According to Boltzmann equation in the hybrid HSE06, with Sr's mass set to 137.3, CuS3ScSr in Cmcm (temperature: 300, mass of: Sr, mass: 137.3) has a relative coherence contribution to the lattice thermal conductivity at 300 K (BTE, HSE06, mass of one element modified) of 7.08 %, a four-phonon scattering fraction for heat-carrying phonons at 300 K (BTE, HSE06, one element's mass changed) of 10.7 %, a Λ_50% of κ_L accumulation (300 K, BTE, HSE06, one element's mass changed) of 13.3 nm, an a-axis lattice thermal conductivity at 300 K (BTE, HSE06, atomic mass of one element modified) of 3.85 W/(m·K), a b-axis lattice thermal conductivity κ_lat at 300 K with mass substitution on one element (HSE06, phonon BTE) of 2.01 W/(m·K) and a κ_lat,c (300 K, BTE, HSE06, mass substitution on one element) of 1.82 W/(m·K).